Computed values

MnOSe (space group Pnma) by r2SCAN+rVV10 -> TMF 323 K, ΘCW 79 K
Br6Fr2Tc (space group Fm-3m) by r2SCAN+rVV10 -> TMF 13 K, ΘCW -39 K, magnon bandwidth 4.5 meV, maximum magnon velocity 3.7 km s⁻¹
BaTe8Ti4 (space group R-3m) by DFT-r2SCAN -> TMF 325 K, ΘCW 324 K
AuPt2Rh (space group R-3m) by DFT-r2SCAN -> TMF 746 K, ΘCW 687 K, magnon bandwidth 818 meV